Simulation summary

Calculations on FeCuBaYO₅ (P4mm, tetragonal) with LDA (remark: other calculations of this phase find no net moment) yield a net magnetic moment per formula unit of 3.92 μB.

With r2SCAN+rVV10, we obtain for the rubidium aluminum germanide RbAl₃Ge₃ (Pm-3n, cubic) a total spin moment per formula unit of 0.00 μB.

With HSE06, we obtain for Lu₂Ge₂O₇ (P4₁2₁2, tetragonal) a net magnetic moment per formula unit of 0.00 μB.

With PBE, we obtain for the manganese phosphide Mn₂P (P-62m, hexagonal) a magnetic moment of 3.35 μB per formula unit.

Calculations on MnCoYLaO₆ (P-1, triclinic) with r2SCAN yield a total magnetic moment of 6.0 μB/formula unit.

Calculations on the nickel manganese oxide Ni₃Mn₂O₆ (C2, monoclinic) with r2SCAN+U yield a magnetic moment of 6.00 μB/formula unit.

Calculations on the chromium tungsten fluoride CrWF₆ (R-3, rhombohedral) with v2-sregTM (remark: doubtful: a missing or small moment may come from starting with too little spin, or none; other calculations of this phase find no net moment) yield a magnetic moment of 2.98 μB/formula unit.

With r2SCAN+U, we obtain for the nickel cobalt iron oxide NiCoFeO₄ (Cm, monoclinic) a net magnetic moment per formula unit of 2.00 μB.

With r2SCAN, we obtain for RbZnAlAs2 (I-4m2) a total spin moment per formula unit of 0.00 μB.

With r2SCAN, we obtain for the thallium manganese oxide TlMn₇O₁₂ (Im-3, cubic) a net moment of 26.0 μB/formula unit.

With r2SCAN+rVV10, we obtain for NaAgIn2Se4 (I-4) a magnetic moment of 0.00 μB per formula unit.

Calculations on the Nb-Rh-Co compound NbRhCo₄ (F-43m, cubic) with PBEsol yield a total spin moment per formula unit of 5.63 μB.

With r2SCAN, we obtain for the zinc tin antimonide Zn₆Sn₅Sb₁₂ (I-43m, cubic) a net magnetic moment of 0.00 μB per formula unit.

With r2SCAN, we obtain for the Mn-Ni-In-Sn compound Mn₂Ni₄InSn (R-3m, rhombohedral) a net magnetic moment of 9.17 μB/formula unit.

With PBE, we obtain for the titanium silicide TiSi₂ (Fm-3m, cubic) a magnetic moment of 0.05 μB/formula unit.

With r2SCAN, we obtain for Pd4Sn (R-3m) a total magnetic moment per formula unit of 0.00 μB.